Task: estimate the HSE06+D3(BJ) result for monoclinic Ga₄BrCl₃ [Cm] (remark: doubtful: it relaxed to a cell whose proportions differ from the given one's by over 8%).
Answer: unit cell volume 414.8 Å³ and number of formula units Z 2

Q: What does DFT-LDA give for rhombohedral BaCdO₂ [R3̄m]?
A: The unit cell volume (hexagonal axes) is 189.6 Å³ and the number of atoms in the cell is 12.

Q: What does r2SCAN meta-GGA give for monoclinic MoCo₂IrSi₅ [Cm]?
A: The unit cell volume (Z = 2) is 251.4 Å³ and the volume per atom is 13.97 Å³.

Task: estimate the r²SCAN+rVV10 result for rhombohedral CdSiO₃ (cadmium metasilicate) [R3̄].
Answer: unit cell volume (hexagonal axes, Z = 6) 307.7 Å³ and volume per atom 10.26 Å³

Q: What does DFT (PBEsol) give for tetragonal RuPtAl₂ [P4/mmm] (remark: doubtful: it relaxed to a cell whose proportions differ from the given one's by over 8%)?
A: The unit cell volume is 54.11 Å³ and the number of formula units Z is 1.

Task: estimate the DFT (PBE) result for tetragonal Ba₂CrMoF₆ [I4/mmm].
Answer: unit cell volume (Z = 2) 381.8 Å³

Task: estimate the r²SCAN+rVV10 result for tetragonal C₇H₈N₂ [I4̄].
Answer: unit cell volume (Z = 8) 1206 Å³ and volume per atom 8.870 Å³

Task: estimate the r2SCAN meta-GGA result for cubic PrMgPb₆ [Fm3̄m].
Answer: unit cell volume (Z = 4) 940.8 Å³

Q: What does r²SCAN+rVV10 give for tetragonal CsAuS₂ [P4/mbm]?
A: The unit cell volume is 227.6 Å³ and the number of formula units Z is 2.

Task: estimate the r2SCAN meta-GGA result for FeCoP [P4/nmm].
Answer: unit cell volume (Z = 2) 67.20 Å³

Task: estimate the AM05 result for monoclinic CdHg₅S₆ [Pm].
Answer: unit cell volume 307.8 Å³ and number of atoms in the cell 12

Q: What does DFT (PBE) give for Sn2ZrTiO6 [P4mm]?
A: The unit cell volume is 143.3 Å³, the number of formula units Z is 1 and the volume per atom is 14.33 Å³.

Task: estimate the MACE-MPA-0 (machine-learned potential) result for trigonal In₂AlN₃ [P3̄m1].
Answer: unit cell volume (6 atoms) 68.72 Å³

Q: What does r2SCAN meta-GGA give for tetragonal Lu₂ScInN [P4/mmm]?
A: The unit cell volume (5 atoms) is 97.59 Å³.

Q: What does r²SCAN+rVV10 give for orthorhombic K₃WOS₃Cl [Pca2₁]?
A: The unit cell volume is 943.2 Å³, the number of atoms in the cell is 36 and the volume per atom is 26.20 Å³.

Task: estimate the DFT (PBE) result for hexagonal LiInAsCl [P6̄m2].
Answer: unit cell volume (4 atoms) 114.9 Å³

Task: estimate the r2SCAN meta-GGA result for orthorhombic Sr₂Cu₃O₅ [Cmmm].
Answer: unit cell volume 263.2 Å³ and number of formula units Z 2

Task: estimate the DFT (PBEsol) result for tetragonal Sc₂PtCu₂ [I4/mmm].
Answer: unit cell volume 156.7 Å³ and number of formula units Z 2

Q: What does DFT (PBEsol) give for Si3HfCN3 [P4mm]?
A: The unit cell volume is 75.03 Å³ and the number of formula units Z is 1.

Task: estimate the r²SCAN+rVV10 result for C21H14BrNO [P-1].
Answer: unit cell volume 766.1 Å³, number of atoms in the cell 76 and volume per atom 10.08 Å³

Q: What does r2SCAN meta-GGA give for orthorhombic LiAlSiO₄ [C222₁]?
A: The unit cell volume (Z = 4) is 322.8 Å³ and the volume per atom is 11.53 Å³.

Task: estimate the r2SCAN meta-GGA result for monoclinic CaTm₂Te₄ [P2/m].
Answer: unit cell volume (Z = 1) 237.7 Å³

Q: What does PET-MAD-S 1.6 (machine-learned potential) give for full-Heusler TiRu₂Ge?
A: The unit cell volume is 221.3 Å³ and the number of formula units Z is 4.

Q: What does SevenNet-l3i5 (machine-learned potential) give for orthorhombic ZrMoCo₆ [Pmm2]?
A: The unit cell volume (Z = 1) is 100.2 Å³ and the volume per atom is 12.52 Å³.

Q: What does PET-OMat (a learned potential that was trained on PBE), at its own relaxed structure and not DFT's give for full-Heusler Mn₂VAl?
A: The unit cell volume is 196.8 Å³ and the number of formula units Z is 4.

Task: estimate the Stillinger-Weber (force field) result for CdHg2ZnTe4 [Pm].
Answer: unit cell volume 258.7 Å³ and number of formula units Z 1

Q: What does r²SCAN+rVV10 give for monoclinic CaBi₄S₇ [Cm]?
A: The unit cell volume (Z = 2) is 615.1 Å³.

Task: estimate the SevenNet-0 (machine-learned potential) result for monoclinic ordered Cs₀.₅Na₀.₅Mg₀.₇₅Cd₀.₂₅Sb [Cm].
Answer: unit cell volume (24 atoms) 823.7 Å³

Task: estimate the HSE06 hybrid DFT result for PbF2 [P-62m].
Answer: unit cell volume (9 atoms) 142.1 Å³

Task: estimate the vdW-DF2 result for PtNiSn2 [P4mm].
Answer: unit cell volume 87.14 Å³ and number of atoms in the cell 4

Q: What does BEEF-vdW give for tetragonal Ti₂Si [P4/nmm]?
A: The unit cell volume (Z = 2) is 94.22 Å³.

Q: What does r2SCAN meta-GGA give for BaSrCeSnO6 [F-43m]?
A: The unit cell volume is 618.0 Å³ and the number of formula units Z is 4.